Compound & Case & Theory & Vacuum work function [eV] \\
\hline
BaPd$_{2}$Sb$_{2}$ & thin (100)-oriented layer, about 7 Å thick, with copper in place of the outermost palladium & HSE06 hybrid DFT & 3.86 \\